DFT results

Ca₅LaAu₂ (Pmc2₁) was studied in r²SCAN, where its magnetic moment per formula unit equals 1.03 μB.
SbTe2 (P3m1) was studied in r2SCAN+D4, where its net magnetic moment equals 0.00 μB/formula unit.